Calculated properties

1T-PdSe2 / r2SCAN+SOC / unit cell volume (3 atoms) 61.64 Å³ / volume per atom 20.55 Å³
protactinium phosphide (Pa3P4) (I-43d, No. 220) / DFT (r2SCAN) / unit cell volume (28 atoms) 570.4 Å³ / volume per atom 20.37 Å³